Calculated properties

rigid-ion Morse (force field) predicts that MgZnGe₂O₆ (space group R3) has a unit cell volume (hexagonal axes) of 294.8 Å³ and a number of formula units Z of 3.
GGA-PBE predicts that Na₃Ag₂F₅ (space group Immm) has a unit cell volume (Z = 2) of 285.7 Å³ and a volume per atom of 14.28 Å³.
MACE-MPA-0+D3(BJ) (machine-learned potential) gives Mg₂CuGaSe₄ (space group I4̄) a cell volume of 380.4 Å³ and a number of atoms in the cell of 16.
SCAN+rVV10 predicts that KAgF₂ (space group R3̄m) has a cell volume (hexagonal axes, Z = 3) of 239.3 Å³.